First-principles data

Calculations on the strontium iridium silicide Sr2IrSi (space group R3m, no. 160) with r²SCAN+rVV10 yield a reflectance (450 nm) of 42 %, a reflectance (550 nm) of 52 %, a reflectance (633 nm) of 42 % and a reflectance (650 nm) of 45 %.

With r²SCAN, we obtain for intermetallic Hf2Pd3Cu3 (space group R32, no. 155) a reflectance (450 nm) of 49 %, a reflectance (550 nm) of 54 %, a reflectance (633 nm) of 54 % and a reflectance (650 nm) of 54 %.

With r²SCAN, we obtain for Ta6WAl (space group Pm-3) a reflectance (450 nm) of 55 %, a reflectance (550 nm) of 58 %, a reflectance (633 nm) of 63 % and a reflectance (650 nm) of 64 %.

Calculations on intermetallic TiCu2Ga3 (space group Cmmm, no. 65) with r²SCAN yield a reflectance (450 nm) of 54 %, a reflectance (550 nm) of 51 %, a reflectance (633 nm) of 52 % and a reflectance (650 nm) of 53 %.

Calculations on the scandium hafnium zirconium nitride ScHf4Zr3N8 (space group R-3m, no. 166) with r²SCAN yield a reflectance (450 nm) of 78 %, a reflectance (550 nm) of 91 %, a reflectance (633 nm) of 94 % and a reflectance (650 nm) of 94 %.

With r²SCAN, we obtain for Zr3Ru (space group P4/mmm) a reflectance (450 nm) of 55 %, a reflectance (550 nm) of 55 %, a reflectance (633 nm) of 55 % and a reflectance (650 nm) of 54 %.

With r²SCAN, we obtain for the niobium chromium boride NbCrB4 (space group Immm, no. 71) a reflectance (450 nm) of 50 %, a reflectance (550 nm) of 55 %, a reflectance (633 nm) of 61 % and a reflectance (650 nm) of 62 %.

Calculations on Ti2PtCu2AuZn2 (space group P-4m2, no. 115) with r²SCAN yield a reflectance (450 nm) of 40 %, a reflectance (550 nm) of 48 %, a reflectance (633 nm) of 52 % and a reflectance (650 nm) of 52 %.

With r²SCAN, we obtain for intermetallic Sr3Ni3Cu (space group Cmcm, no. 63) a reflectance (450 nm) of 48 %, a reflectance (550 nm) of 50 %, a reflectance (633 nm) of 51 % and a reflectance (650 nm) of 51 %.

Calculations on intermetallic NiPt3Al4 (space group R3, no. 146) with r²SCAN yield a reflectance (450 nm) of 50 %, a reflectance (550 nm) of 44 %, a reflectance (633 nm) of 49 % and a reflectance (650 nm) of 51 %.

With r²SCAN, we obtain for intermetallic V6IrPt (space group Pm-3, no. 200) a reflectance (450 nm) of 64 %, a reflectance (550 nm) of 67 %, a reflectance (633 nm) of 68 % and a reflectance (650 nm) of 68 %.

Calculations on intermetallic Pt4AuZn10 (space group R-3m, no. 166) with r²SCAN yield a reflectance (450 nm) of 66 %, a reflectance (550 nm) of 75 %, a reflectance (633 nm) of 79 % and a reflectance (650 nm) of 80 %.